At the r²SCAN level, VCrH3 [P4/nmm] shows a magnetic moment per atom of 0.00 μB/atom.
According to PBE, K5SbTe [P4/mmm] has a magnetic moment per atom of 0.00 μB/atom.
According to r²SCAN, TbCoSn2 [Cmcm] (remark: 4f moments left out) has a magnetic moment per atom of 0.00 μB/atom.
According to r2SCAN+rVV10, NaTi<sub>2</sub>VO<sub>6</sub> [Cmcm] has a magnetic moment per atom of 0.00 μB/atom.